Calculated properties

- Mg₃Al₂SnO₈ (magnesium aluminum tin oxide) in Cm, monoclinic: MACE-MPA-0 (machine-learned potential) unit cell volume 309.4 Å³, number of formula units Z 2
- Cd₄ZnGaN₂ (cadmium zinc gallium nitride) in P6̄m2, hexagonal: r²SCAN+rVV10 unit cell volume (Z = 1) 133.8 Å³